Calculated properties

| Crystal | Space group | Theory | TCR at 300 K [% per K] | Resistivity ρ at T = 77 K [uOhm cm] | 8 nm wire resistivity at 300 K along the best of three axes [uOhm cm] | 300 K current-weighted mean free path of conduction electrons [nm] | Drude momentum relaxation time at 300 K [fs] | κe (Wiedemann–Franz, 300 K) [W m⁻¹ K⁻¹] |
|---|---|---|---|---|---|---|---|---|
| InAu₂Pd₅ | I4/mmm, #139 | r2SCAN | 0.35 | 1.6 | 31 | 27 | 32 | 88 |
| ScGeSe | P4/nmm, #129 | r2SCAN | 0.36 | 3.9 | 32 | 6.7 | 6.9 | 30 |
| Ta₃HfC₄ | Pm3̄m, #221 | r2SCAN | 0.40 | 3.2 | 26 | 4.5 | 4.5 | 37 |
| MoWV | I4mm, #107 | r2SCAN | 0.39 | 0.40 | 16 | 23 | 26 | 180 |
| B2 PdCu | Pm-3m | r2SCAN | 0.36 | 0.62 | 22 | 35 | 37 | 200 |
| CsCl-type MgRh | Pm-3m | r2SCAN | 0.36 | 0.77 | 12 | 18 | 22 | 170 |
| Al₃Co₃Si₄ | Im3̄m, #229 | r2SCAN | 0.40 | 3.4 | 57 | 7.5 | 14 | 24 |
| rutile-type iridium oxide | - | r2SCAN | 0.57 | 0.49 | 20 | 15 | 37 | 85 |